Th3Co3Sb4 (I-43d) by r²SCAN => average partial charge on thorium by Bader partitioning 1.67 e, average partial charge on cobalt by Bader partitioning -0.60 e, average partial charge on antimony by Bader partitioning -0.80 e
Ag3Zn6Ga2 (C2/m) by r²SCAN => average partial charge on silver by Bader partitioning -0.17 e, average partial charge on zinc by Bader partitioning 0.08 e, average partial charge on gallium by Bader partitioning 0.00 e
BaAl2P2 (P21/m) by r²SCAN => average partial charge on barium by Bader partitioning 1.36 e, average partial charge on phosphorus by Bader partitioning -2.14 e
NbVMo4 (P4/mmm) by r²SCAN => average partial charge on niobium by Bader partitioning 0.59 e, average partial charge on vanadium by Bader partitioning 0.69 e, average partial charge on molybdenum by Bader partitioning -0.32 e
C17H8AgF3N2O3S (P-1) by r²SCAN+rVV10 => average partial charge on fluorine by Bader partitioning -0.68 e
SrAu3Al4 (P4/mmm) by r²SCAN => average partial charge on strontium by Bader partitioning 1.43 e, average partial charge on gold by Bader partitioning -2.78 e, average partial charge on aluminum by Bader partitioning 1.73 e
Ba2Au3Sn5 (C2/c) by r²SCAN => average partial charge on barium by Bader partitioning 1.31 e, average partial charge on gold by Bader partitioning -1.01 e, average partial charge on tin by Bader partitioning 0.08 e
PdAu6Al2 (C2/m) by r²SCAN => average partial charge on palladium by Bader partitioning -0.52 e, average partial charge on gold by Bader partitioning -0.53 e, average partial charge on aluminum by Bader partitioning 1.84 e
Sc6Zn2Ga (Immm) by r²SCAN => average partial charge on scandium by Bader partitioning 1.08 e, average partial charge on zinc by Bader partitioning -1.96 e, average partial charge on gallium by Bader partitioning -2.56 e
Hf4SnC2Bi (P-6m2) by r²SCAN => average partial charge on hafnium by Bader partitioning 1.64 e, average partial charge on tin by Bader partitioning -1.00 e, average partial charge on carbon by Bader partitioning -2.30 e, average partial charge on bismuth by Bader partitioning -0.95 e
BaCeAgSe3 (Cmcm) by r²SCAN+rVV10 => average partial charge on silver by Bader partitioning 0.13 e, average partial charge on barium by Bader partitioning 1.47 e, average partial charge on cerium by Bader partitioning 1.79 e, average partial charge on selenium by Bader partitioning -1.13 e
NaTl2AgSe2 (Ibam) by r²SCAN+rVV10 => average partial charge on sodium by Bader partitioning 0.82 e, average partial charge on thallium by Bader partitioning 0.47 e, average partial charge on silver by Bader partitioning 0.23 e, average partial charge on selenium by Bader partitioning -1.00 e
Hf2V3Ni (R-3m) by r²SCAN => average partial charge on hafnium by Bader partitioning 1.12 e, average partial charge on vanadium by Bader partitioning -0.20 e, average partial charge on nickel by Bader partitioning -1.65 e
Ba6Ga5N (R-3c) by r²SCAN => average partial charge on barium by Bader partitioning 1.12 e, average partial charge on gallium by Bader partitioning -0.97 e, average partial charge on nitrogen by Bader partitioning -1.84 e
Ca2MgRhO6 (C2/m) by r²SCAN => average partial charge on calcium by Bader partitioning 1.62 e, average partial charge on magnesium by Bader partitioning 1.76 e, average partial charge on rhodium by Bader partitioning 2.01 e, average partial charge on oxygen by Bader partitioning -1.17 e
LaNi2Si2 (P4/nmm) by r²SCAN => average partial charge on lanthanum by Bader partitioning 1.52 e, average partial charge on nickel by Bader partitioning -0.63 e, average partial charge on silicon by Bader partitioning -0.13 e
RbKTlCl3 (P21/m) by r²SCAN+rVV10 => average partial charge on rubidium by Bader partitioning 0.86 e, average partial charge on potassium by Bader partitioning 0.85 e, average partial charge on thallium by Bader partitioning 0.68 e, average partial charge on chlorine by Bader partitioning -0.80 e
C20H6F12O12S4 (P-1) by r²SCAN+rVV10 => average partial charge on carbon by Bader partitioning 0.49 e, average partial charge on hydrogen by Bader partitioning 0.10 e, average partial charge on oxygen by Bader partitioning -1.29 e, average partial charge on sulfur by Bader partitioning 3.27 e, average partial charge on fluorine by Bader partitioning -0.66 e
Sc3Sb2O2 (C2/m) by r²SCAN => average partial charge on scandium by Bader partitioning 1.81 e, average partial charge on antimony by Bader partitioning -1.30 e, average partial charge on oxygen by Bader partitioning -1.42 e
clinobarylite (BaBe2Si2O7) by r²SCAN => average partial charge on barium by Bader partitioning 1.69 e, average partial charge on beryllium by Bader partitioning 1.76 e, average partial charge on silicon by Bader partitioning 3.32 e, average partial charge on oxygen by Bader partitioning -1.69 e
Ba3CrU2O9 (Cm) by r²SCAN+U => average partial charge on barium by Bader partitioning 1.58 e, average partial charge on chromium by Bader partitioning 1.88 e, average partial charge on uranium by Bader partitioning 2.61 e, average partial charge on oxygen by Bader partitioning -1.32 e
Pd8GeTe2 (C2/m) by r²SCAN => average partial charge on palladium by Bader partitioning -0.14 e, average partial charge on germanium by Bader partitioning 0.52 e, average partial charge on tellurium by Bader partitioning 0.30 e
V3N2 (R-3c) by r²SCAN => average partial charge on vanadium by Bader partitioning 1.15 e, average partial charge on nitrogen by Bader partitioning -1.73 e
Cs2PaCl6 (P-3m1) by r²SCAN+rVV10 => average partial charge on cesium by Bader partitioning 0.88 e, average partial charge on protactinium by Bader partitioning 2.48 e, average partial charge on chlorine by Bader partitioning -0.71 e
Sc2ZrRu3 (P-3m1) by r²SCAN => average partial charge on scandium by Bader partitioning 1.50 e, average partial charge on zirconium by Bader partitioning 1.48 e, average partial charge on ruthenium by Bader partitioning -1.50 e
Ag2Mn2InS6 (C2/m) by r²SCAN => average partial charge on silver by Bader partitioning 0.55 e, average partial charge on manganese by Bader partitioning 1.35 e, average partial charge on indium by Bader partitioning 1.42 e, average partial charge on sulfur by Bader partitioning -0.87 e
CsNa2CuO2 (Pnnm) by r²SCAN => average partial charge on cesium by Bader partitioning 0.73 e, average partial charge on sodium by Bader partitioning 0.85 e, average partial charge on copper by Bader partitioning 0.32 e, average partial charge on oxygen by Bader partitioning -1.37 e
TaNi14Sn (P4/mmm) by r²SCAN => average partial charge on tantalum by Bader partitioning 1.30 e, average partial charge on nickel by Bader partitioning -0.14 e, average partial charge on tin by Bader partitioning 0.62 e
Ga2Ti2O7 (P21/c) by r²SCAN => average partial charge on gallium by Bader partitioning 2.01 e, average partial charge on titanium by Bader partitioning 2.29 e, average partial charge on oxygen by Bader partitioning -1.23 e
La3Ni8Sn (R3m) by r²SCAN => average partial charge on lanthanum by Bader partitioning 1.17 e, average partial charge on nickel by Bader partitioning -0.44 e, average partial charge on tin by Bader partitioning 0.04 e
Y4Pt3Cu (Pm) by r²SCAN => average partial charge on yttrium by Bader partitioning 1.69 e, average partial charge on platinum by Bader partitioning -1.91 e, average partial charge on copper by Bader partitioning -1.02 e
La3Cu2In9 (Immm) by r²SCAN => average partial charge on lanthanum by Bader partitioning 1.36 e, average partial charge on copper by Bader partitioning -0.42 e, average partial charge on indium by Bader partitioning -0.36 e